Compound & Symmetry & Method & Result \\
\hline
Sc2Zn2Ga & P4/mbm & r²SCAN & states at the Fermi level per eV per atom of its element (Sc 3d) 1.05; states at the Fermi level per eV per atom of its element (Zn 3d) 0.019; states at the Fermi level per eV per atom of its element (Ga 4s) 0.009; states at the Fermi level per eV per atom of its element (Ga 4p) 0.41 \\
TiPd₅Al₄ & P4/mmm, tetragonal & r²SCAN & states at the Fermi level per eV per atom of its element (Ti 3d) 1.28; states at the Fermi level per eV per atom of its element (Pd 4d) 0.24; states at the Fermi level per eV per atom of its element (Al 3p) 0.28 \\
La₆Rh₂IrTe₃ & C2/m, monoclinic & r2SCAN+rVV10 & states at the Fermi level per eV per atom of its element (La 5d) 0.84; states at the Fermi level per eV per atom of its element (La 4f) 0.076; states at the Fermi level per eV per atom of its element (Rh 4d) 0.094; states at the Fermi level per eV per atom of its element (Ir 5d) 0.071; states at the Fermi level per eV per atom of its element (Te 5s) 0.012; states at the Fermi level per eV per atom of its element (Te 5p) 0.17 \\
ThCoGe & Cmcm, orthorhombic & r²SCAN & states at the Fermi level per eV per atom of its element (Th 6d) 0.43; states at the Fermi level per eV per atom of its element (Th 5f) 0.19; states at the Fermi level per eV per atom of its element (Co 3d) 0.84; states at the Fermi level per eV per atom of its element (Ge 4s) 0.013; states at the Fermi level per eV per atom of its element (Ge 4p) 0.29 \\
Pt₉AuGa₂ & P4/mmm, tetragonal & r²SCAN & states at the Fermi level per eV per atom of its element (Pt 5d) 1.02; states at the Fermi level per eV per atom of its element (Au 5d) 0.46; states at the Fermi level per eV per atom of its element (Ga 4s) 0.20; states at the Fermi level per eV per atom of its element (Ga 4p) 0.13 \\
Y₃ScTe₄ & Cmmm, orthorhombic & r2SCAN+rVV10 & states at the Fermi level per eV per atom of its element (Y 4d) 0.93; states at the Fermi level per eV per atom of its element (Sc 3d) 1.67; states at the Fermi level per eV per atom of its element (Te 5s) 0.010; states at the Fermi level per eV per atom of its element (Te 5p) 0.084 \\
Mg₂Hf₄Zr & Cmmm, orthorhombic & r²SCAN & states at the Fermi level per eV per atom of its element (Hf 5d) 0.70; states at the Fermi level per eV per atom of its element (Zr 4d) 1.31 \\
BaLa3 & P4/mmm & r²SCAN & states at the Fermi level per eV per atom of its element (Ba 5d) 0.88; states at the Fermi level per eV per atom of its element (La 5d) 0.88; states at the Fermi level per eV per atom of its element (La 4f) 0.082 \\